DFT results

half-Heusler HfPdSn [F-43m] / optB88-vdW / E$_{f}$: -0.70 eV atom⁻¹
amorphous 73.4ZrO$_{2}$·26.6La$_{2}$O$_{3}$ / DFT-r2SCAN (remark: a learned potential made the glass) / ε$_{s}$: 24.404
Al$_{5}$Ni [I4/mcm], Sn$_{\mathrm{Al}}$ defect (10-fold site), 1 out of 40 / DFT-r2SCAN / substitution energy: 1.25 eV
protactinium(110) on top of tungsten mononitride (0001) / r2SCAN+rVV10 / work of separation (WoS): 5.14 J m⁻² / minimum distance across the interface d$_{min}$: 2.29 Å / ΔΦ (Pa relative to WN): -3.54 eV
MoSe$_{2}$Te$_{2}$Zr [P$\bar{6}$m2] / r2SCAN+rVV10 / N(E) within ~0.2 eV of E$_{F}$: 0.426 states/eV per atom / elastic stiffness constant C$_{11}$: 25.58 GPa / elastic stiffness constant C$_{12}$: 83.95 GPa / elastic stiffness constant C$_{13}$: 11.95 GPa / elastic stiffness constant C$_{33}$: 48.42 GPa / elastic stiffness constant C$_{44}$: 10.37 GPa
BC$_{3}$Hf$_{3}$ [P4/mmm] / DFT-r2SCAN / calculated band gap: 0.00 eV
Fe$_{6}$Ge$_{6}$Mn [P6/mmm] / DFT-r2SCAN / calculated band gap: 0.00 eV
BaO$_{8}$S$_{2}$Zn [P$\bar{3}$] / DFT-r2SCAN / mean atomic volume: 13.3 Å^3/atom